Formula & Space group & Case & Theory & Remark & Result \\
\hline
MgHgCd2S4 & I-42m & Cd vacancy & HSE06 hybrid DFT & - & transition level ε(4+/2+) measured from the VBM 0.19 eV; transition level ε(4+/2+) measured down from the CBM 2.03 eV; transition level ε(2+/0) measured from the VBM 0.91 eV; transition level ε(2+/0) measured down from the CBM 1.31 eV; transition level ε(0/2−) measured from the VBM 1.15 eV; transition level ε(0/2−) measured down from the CBM 1.06 eV \\
ordered Cd$_{0.75}$Zn$_{0.25}$Se & P-43m, cubic & Se 3d5/2 core level & HSE06 hybrid DFT & - & E$_B$ referred to the valence-band maximum (VBM) 52.32 eV \\
La2RhPt3Al4 & P-4m2 & - & r2SCAN meta-GGA & - & mean Bader basin volume V$_{Bader}$ of La 21.0 Å3; mean Bader basin volume V$_{Bader}$ of Rh 24.1 Å3; mean Bader basin volume V$_{Bader}$ of Pt 32.1 Å3; mean Bader basin volume V$_{Bader}$ of Al 7.5 Å3 \\
Au$_2$Mg$_4$Sr & P4$_2$/mnm, tetragonal & - & r2SCAN meta-GGA & - & ε$_2$^inter(3 eV) 5.4; ε$_2$^inter(5 eV) 2.7 \\
Ba8Au3N & C222 & - & r2SCAN meta-GGA & - & density of states at the Fermi level with spin-orbit coupling 0.68 per eV per atom \\
VMgTlBr$_6$ & C2, monoclinic & - & r²SCAN+U+rVV10 & - & conduction-band density-of-states effective mass 1.8 m₀; CB effective density of states at 300 K 6.2e+19 per cm³; spacing of the two lowest conduction bands in the spin channel of the CBM 1.17 eV; energy offset to the CBM of the other spin channel 1.27 eV; effective mass of a hole (m*$_h$) 2.2 m₀; effective hole mass for density of states calculations 2.5 m₀ \\
CuTlO$_2$ & P6$_3$/mmc, hexagonal & - & r2SCAN meta-GGA & - & V/N 15.3 A^3/atom \\
L21 Co$_2$FeAl(110)/cubic silicon(110) interface & - & - & r²SCAN+rVV10 & this method failed a lab check: work of separation & work of separation 3.74 J/m2 \\
ZnNi$_2$Gd$_2$ & P4/mbm, tetragonal & - & r2SCAN meta-GGA & - & density 8.68 g cm⁻³; formation energy with respect to competing phases 51 meV per atom; cohesive energy 4.09 eV per atom; density of states at the Fermi level 0.63 per eV per atom \\
EuNi₂P₄ & Fddd & - & r2SCAN meta-GGA & - & Fermi-level density of states 0.41 per eV per atom \\
OsRe$_2$WC$_2$ & P3m1, trigonal & - & r2SCAN meta-GGA & - & density 18.33 g cm⁻³; cohesive energy 7.74 eV per atom; density of states at the Fermi level 0.234 per eV per atom \\
BiSeI & Pnma, orthorhombic & - & r²SCAN+rVV10 & - & average phonon frequency of the Bi atoms 74 1/cm; average phonon frequency of the Se atoms 143 1/cm; average phonon frequency of the I atoms 70 1/cm \\
Sr$_6$Te$_5$ & C2/m, monoclinic & - & r²SCAN + SOC & - & VB spin splitting 0.00 meV; valence-band spin-splitting constant 0.00 eV Å; conduction-band spin splitting Δ$_c$ 0.00 meV; conduction-band spin-splitting constant α 0.00 eV Å \\
Sn$_3$AgPd$_{12}$ & P4/mmm, tetragonal & - & r2SCAN meta-GGA & - & ε$_2$^inter(0.5 eV) 87; ε$_2$^inter(0.75 eV) 56; ε$_2$^inter(1 eV) 50; ε$_2$^inter(1.25 eV) 44; ε$_2$^inter(1.5 eV) 41; ε$_2$^inter(2 eV) 22 \\
NbPt9Zn2 & P4/mmm & neutral Pt vacancy (site 2 of 4), 24-atom cell, from the pure elements & HSE06 hybrid DFT & doubtful: it includes the strain energy of another functional's geometry & formation energy E$_f$ 1.48 eV \\
AlCuOTe & P4/nmm, tetragonal & - & r2SCAN meta-GGA & has imaginary modes & largest imaginary phonon frequency -51 1/cm; maximum phonon wavenumber 649 1/cm \\
In$_4$Pd$_4$Mg$_5$ & I4/m, tetragonal & - & r2SCAN meta-GGA & - & reflectance at 450 nm 68 %; reflectance at 550 nm 62 %; reflectance at 633 nm 71 %; reflectance at 650 nm 72 % \\
BeZn$_3$Te$_4$ & I-42m, tetragonal & iron atom occupying a zinc lattice site, site at 0 0 0, multiplicity 2, Wyckoff letter a & r²SCAN+rVV10 with HSE06 band edges & - & N$_{unpaired}$ (q = +1) 5; N$_{unpaired}$ (q = 0) 4; N$_{unpaired}$ (q = -1) 3 \\
Sr₂Cu(BO₃)₂ & C2/m & - & r²SCAN+U & - & electric field gradient V$_{zz}$ at Sr 5.52 ×10²¹ V/m²; η of the EFG at Sr 0.02; magnitude of the Sr quadrupole coupling constant 40.7 MHz; highest Sr NQR frequency 6.78 MHz; electric field gradient V$_{zz}$ at Cu -8.54 ×10²¹ V/m²; η of the EFG at Cu 0.19 \\
TeS$_3$ & R-3c, rhombohedral & - & HSE12 & - & density of electronic states g(E) within roughly 0.2 eV on either side of the Fermi level 0.294 states/eV per atom \\
TaBiO$_4$ & P-1, triclinic & (01-1) face, outermost layer O, subsurface O and TaO, from the bulk band edges & HSE06 hybrid DFT & - & surface IP 7.49 eV \\
HgCuAgGeTe$_4$ & I-4, tetragonal & (001) face, outermost layer a half-occupied layer of AgCu, subsurface 2 Te & r²SCAN+rVV10 & - & mean E$_{surf}$ 0.52 J/m2; average isotropic surface stress (positive = tensile) 0.2 N/m \\
Mg$_2$PBr & R-3m, rhombohedral & - & HSE06 hybrid DFT & - & computed electronic band gap 1.86 eV \\
CoCs$_2$Br$_4$Cl$_2$ & Immm, orthorhombic & - & r²SCAN+U+rVV10 & - & Cl 3p orbital occupancy per atom 5.5; occupied Cl 3p band center relative to the Fermi level -2.01 eV \\